Simulation summary

r²SCAN predicts that Cl<sub>i</sub> diffusion in LaAlO<sub>3</sub> [R-3c] (rhombohedral, q = -1) (remark: The lowest form's or the saddle's largest moves, in the smaller cell and then in HSE06, add up to over 0.8 Å, so HSE06's value is less sure) has an E<sub>m</sub> (3D) of 1.05 eV. HSE06 on a learned potential's paths predicts that Li migration by the interstitial mechanism in NaLiCdBr4 [Imma] (charge: 1, path: the easiest) has an E<sub>m</sub> of 0.15 eV.